Computed values

Formula, Symmetry, Theory, Remark, Result
monoclinic Ga₂PbBr₂Cl₂, C2/m, r²SCAN+rVV10, -, mean atoms-in-molecules (AIM) charge on Pb 1.27 e; mean atoms-in-molecules (AIM) charge on Ga 0.69 e; mean atoms-in-molecules (AIM) charge on Br -0.62 e; mean atoms-in-molecules (AIM) charge on Cl -0.71 e
Pb3I4Br2, R-3m, r²SCAN+rVV10, -, hole effective mass in the ab plane 2.6 m_0
PdCoO₂(011̄2)/monoclinic HfO₂(111̄) junction, -, r²SCAN+rVV10, this method failed a lab check: work of separation, interface separation energy 1.75 J m⁻²
orthorhombic PuMgO₄, Cmmm, r2SCAN meta-GGA, -, average volume per atom 12.3 Å³/atom